## triclinic CrSbS8 in P1, triclinic
PBE results
unit cell volume (20 atoms): 653.8 Å³

## orthorhombic Cu2ZrSe2Te in Imm2, orthorhombic
r²SCAN+rVV10 results
unit cell volume: 292.3 Å³
number of atoms in the cell: 12
volume per atom: 24.36 Å³

## PbSiGe2 in P3m1
PBE results
unit cell volume: 218.3 Å³
number of formula units Z: 2

## Cr2Ni2AgAu3 in Fmmm
HSE06 results
remark: doubtful
unit cell volume (32 atoms): 511.7 Å³

## tetragonal Cs2Cu7Te2Se4 in P4mm, tetragonal
r2SCAN results
unit cell volume: 337.2 Å³
number of atoms in the cell: 15

## orthorhombic YPd3Si2 in Imma, orthorhombic
r2SCAN results
unit cell volume (24 atoms): 397.2 Å³

## rhombohedral La5Te4I2 in R-3m, rhombohedral
vdW-DF3-opt2 results
unit cell volume (hexagonal axes, 33 atoms): 1168 Å³

## CoNiZnSi in F-43m
PBEsol results
unit cell volume: 174.7 Å³
number of atoms in the cell: 16
volume per atom: 10.92 Å³